compound, symmetry, system, method, result
BaZn₂O₃, #71, T = 300 K, DFT-r2SCAN, lattice thermal conductivity 4.1 W/(m K); lattice thermal conductivity κ_pure of isotopically pure material 4.1 W/(m K); phonon thermal conductivity κ_ph in grains of size 100 nm 3.0 W/(m K); lattice thermal diffusivity 1.5 mm²/s; C_V 2.69 MJ/(m³ K); heat-capacity-weighted anharmonic phonon linewidth as a percentage of frequency 4.8
BaSeO₄, #88, -, DFT-r2SCAN, F_vib(50 K) 66 meV atom⁻¹; F_vib(100 K) 62 meV atom⁻¹; F_vib(200 K) 48 meV atom⁻¹; F_vib(298 K) 26 meV atom⁻¹; F_vib(600 K) -78 meV atom⁻¹; F_vib(1000 K) -270 meV atom⁻¹
Mg3HfNi4, P4/mmm, "(110) surface, 6.5 Å film", MACE-MPA-0 (machine-learned potential), specific surface energy 1.3 J/m²
LaPtCu₄, #216, -, DFT-r2SCAN, density of states at the Fermi level with spin-orbit coupling 0.58 per eV per atom; E_coh (SOC) 4.40 eV/atom